Simulation summary

tetragonal CsGdTe4 (space group P4/nbm, #125) | r2SCAN+rVV10 | vibrational contribution to the free energy at 50 K: 15 meV/atom | vibrational contribution to the free energy at 100 K: 6 meV/atom | vibrational contribution to the free energy at 200 K: -28 meV/atom | vibrational contribution to the free energy at 298 K: -73 meV/atom | vibrational contribution to the free energy at 600 K: -257 meV/atom | vibrational contribution to the free energy at 1000 K: -560 meV/atom
cubic NbSe4Tl3 (space group I-43m, #217) | r2SCAN+rVV10 | vibrational contribution to the free energy at 50 K: 15 meV/atom | vibrational contribution to the free energy at 100 K: 4 meV/atom | vibrational contribution to the free energy at 200 K: -33 meV/atom | vibrational contribution to the free energy at 298 K: -82 meV/atom | vibrational contribution to the free energy at 600 K: -276 meV/atom | vibrational contribution to the free energy at 1000 K: -592 meV/atom
orthorhombic B4C4Nb7 (space group Immm, #71) | r2SCAN meta-GGA | vibrational contribution to the free energy at 50 K: 77 meV/atom | vibrational contribution to the free energy at 100 K: 77 meV/atom | vibrational contribution to the free energy at 200 K: 70 meV/atom | vibrational contribution to the free energy at 298 K: 57 meV/atom | vibrational contribution to the free energy at 600 K: -16 meV/atom | vibrational contribution to the free energy at 1000 K: -166 meV/atom
orthorhombic MgO4Ru (space group Pnc2, #30) | r2SCAN meta-GGA | vibrational contribution to the free energy at 50 K: 71 meV/atom | vibrational contribution to the free energy at 100 K: 70 meV/atom | vibrational contribution to the free energy at 200 K: 64 meV/atom | vibrational contribution to the free energy at 298 K: 50 meV/atom | vibrational contribution to the free energy at 600 K: -26 meV/atom | vibrational contribution to the free energy at 1000 K: -182 meV/atom